First-principles data

Compound & Symmetry & Functional & Result \\
\hline
RuPtLi$_4$O$_6$ & C2 & r2SCAN meta-GGA & energy above hull 42 meV/atom; cohesive energy 4.53 eV/atom; density 6.37 g/cm³; formation energy with spin-orbit coupling -1.595 eV/atom \\
Sn$_2$PuRbBr$_8$ & P$\bar{1}$ & r2SCAN+U & energy above hull 48 meV/atom; density 4.32 g/cm³ \\
Be$_2$RaSi$_2$O$_7$ & Pmn2$_1$ & r2SCAN meta-GGA & energy above hull 0.0 meV/atom; cohesive energy 6.33 eV/atom; density 4.97 g/cm³; formation energy with spin-orbit coupling -3.139 eV/atom \\
CrIn$_2$SrBr$_6$ & P$\bar{1}$ & r2SCAN+U+rVV10 & energy above hull 69 meV/atom; density 4.29 g/cm³ \\